Calculations on hexagonal DyRu₃B₂ (P6/mmm) with r²SCAN yield a shear modulus of 112 GPa, a Young's modulus of 291 GPa, a Poisson ratio of 0.30, a density of 10.4 g/cm³, a hydrostatic bulk modulus of 239 GPa and a universal anisotropy index of 0.12.
With r²SCAN, we obtain for BiPt2O4 (I41/a) a shear modulus of 49.4 GPa, a Young's modulus of 135 GPa, a Poisson ratio of 0.36, a density of 12.3 g/cm³, a hydrostatic bulk modulus of 165 GPa and a universal anisotropy index of 3.5.